DFT results

ScTaS₄ (C2/m); r2SCAN+rVV10; C11 42.3 GPa; C12 10.2 GPa; C13 30.4 GPa; C22 149 GPa; C23 26.1 GPa; C33 95.1 GPa
Fe₂Ni₃Ir₂ (C2/m); r2SCAN; C46 0.2 GPa
Y₃Au₃Zn₈ (C2/m); r2SCAN; C46 -11.6 GPa
BaCaSi₂ (Pmc2₁); r2SCAN; C44 18.1 GPa; C55 39.5 GPa; C66 27.6 GPa
Ba₂Pd₈P (Amm2); r2SCAN; C11 167 GPa; C12 74.9 GPa; C13 88.2 GPa; C22 138 GPa; C23 81.9 GPa; C33 148 GPa
silver antimony selenide (C2/c); r2SCAN+rVV10; C11 69.6 GPa; C12 31.1 GPa; C13 32.3 GPa; C22 39.8 GPa; C23 11.5 GPa; C33 73.7 GPa
ZnGeF₄ (P-1); r2SCAN+rVV10; C45 -4.7 GPa; C46 -0.8 GPa; C56 -0.8 GPa
Rb₂Sb₄S₇ (P-1); r2SCAN+rVV10; C11 26.6 GPa; C12 12.6 GPa; C13 15.1 GPa; C22 35.6 GPa; C23 13.4 GPa; C33 25.9 GPa
C₁₄H₁₅ClO₂S (P-1); r2SCAN+rVV10; C24 -0.5 GPa; C25 -1.0 GPa; C26 -0.5 GPa; C34 -2.3 GPa; C35 2.5 GPa; C36 0.5 GPa
Ca2MnTiO6 (P21/c); r2SCAN+U; C46 -1.6 GPa
Ba₂Sr₂CaTi₅O₁₅ (Pm); r2SCAN; C11 241 GPa; C12 110 GPa; C13 84.0 GPa; C22 238 GPa; C23 104 GPa; C33 180 GPa
Ba₂MnCrO₆ (C2/m); r2SCAN+U; C44 6.1 GPa; C55 7.9 GPa; C66 46.9 GPa; C15 5.7 GPa; C25 5.1 GPa; C35 6.7 GPa
Ca₉Fe₂N₈ (C2/m); r2SCAN; C11 68.7 GPa; C12 46.6 GPa; C13 34.5 GPa; C22 172 GPa; C23 47.5 GPa; C33 84.2 GPa
TaNbAs₄ (Cm); r2SCAN; C46 17.0 GPa
LaNbPO (P4/nmm); r2SCAN; C11 143 GPa; C12 106 GPa; C13 66.9 GPa; C33 139 GPa; C44 44.3 GPa; C66 78.8 GPa
Ca3Mg7Zn4 (C2/m); r2SCAN; C11 61.4 GPa; C12 35.9 GPa; C13 20.5 GPa; C22 52.0 GPa; C23 37.0 GPa; C33 59.0 GPa
SnGeS₂ (Pmc2₁); r2SCAN+rVV10; C44 25.9 GPa; C55 27.3 GPa; C66 39.5 GPa
TiV₂B₆ (P6/mmm); r2SCAN; C11 704 GPa; C12 100 GPa; C13 120 GPa; C33 487 GPa; C44 250 GPa
CaScPt₂ (P4/mmm); r2SCAN; C11 141 GPa; C12 86.5 GPa; C13 73.8 GPa; C33 157 GPa; C44 42.8 GPa; C66 47.5 GPa
YNi₄Sn₁₂ (Im-3); r2SCAN; C11 144 GPa; C12 49.3 GPa; C44 20.6 GPa
Hf2ZrCo4Si4 (Immm); r2SCAN; C11 310 GPa; C12 135 GPa; C13 98.7 GPa; C22 332 GPa; C23 98.4 GPa; C33 376 GPa
CuGaO2 (Pna21); r2SCAN; C11 85.7 GPa; C12 62.0 GPa; C13 21.3 GPa; C22 249 GPa; C23 49.7 GPa; C33 92.1 GPa
Pt₄Au₅ (I4/mmm); r2SCAN; C11 249 GPa; C12 162 GPa; C13 184 GPa; C33 226 GPa; C44 54.7 GPa; C66 14.2 GPa
PdAu₂Bi₄ (C2/m); r2SCAN+rVV10; C46 7.9 GPa
K₄PbF₆ (R-3c); r2SCAN; C11 30.6 GPa; C12 23.1 GPa; C13 17.9 GPa; C33 59.4 GPa; C44 13.8 GPa; C14 3.8 GPa
La₂MgNi₃Ga₄ (P-4m2); r2SCAN; C11 126 GPa; C12 64.8 GPa; C13 77.8 GPa; C33 117 GPa; C44 46.4 GPa; C66 18.9 GPa
Ca₅Rh₂ (C2/c); r2SCAN; C46 -0.8 GPa
Sr₂Rh₁₂Si₇ (P-6); r2SCAN; C11 267 GPa; C12 139 GPa; C13 147 GPa; C33 254 GPa; C44 110 GPa
Ni₉IrPt₂ (P4/mmm); r2SCAN; C11 319 GPa; C12 181 GPa; C13 184 GPa; C33 318 GPa; C44 122 GPa; C66 119 GPa
Y₄Bi₂AsS (P2/m); r2SCAN+rVV10; C44 63.1 GPa; C55 62.7 GPa; C66 46.0 GPa; C15 -18.7 GPa; C25 18.3 GPa; C35 0.1 GPa
LaMnFeO₅ (Pbam); r2SCAN+U; C11 229 GPa; C12 126 GPa; C13 122 GPa; C22 348 GPa; C23 106 GPa; C33 307 GPa
Sr₄Co₃C₅ (P-1); r2SCAN; C24 2.0 GPa; C25 -0.6 GPa; C26 3.3 GPa; C34 15.4 GPa; C35 0.6 GPa; C36 -2.2 GPa